Simulation summary

formula	symmetry	theory	result
Ce2Pt6Ga	C2/m	r2SCAN	cell volume (18 atoms) 336.8 Å³; volume per atom 18.71 Å³
cubic intermetallic VMo3	No. 225	r2SCAN	unit cell volume 239.8 Å³; number of formula units Z 4
tetragonal silver mercury aluminum selenide AgHg2AlSe4	No. 121	SevenNet-l3i5 (machine-learned potential)	unit cell volume (Z = 2) 449.1 Å³
BaMnCoP2	I-4m2	r2SCAN	volume of the unit cell 192.5 Å³; number of formula units Z 2
hexagonal molybdenum rhenium telluride MoReTe4	No. 187	rev-vdW-DF2	volume of the conventional unit cell 153.2 Å³; number of atoms in the cell 6
Co2SeS3	P-3m1	r²SCAN+rVV10	unit cell volume (12 atoms) 187.4 Å³
CaZn5O6	R3	PBEsol	unit cell volume (hexagonal axes) 451.2 Å³; number of formula units Z 3
tetragonal intermetallic TiV3Fe4	No. 123	r2SCAN	unit cell volume 103.2 Å³; number of formula units Z 1; volume per atom 12.90 Å³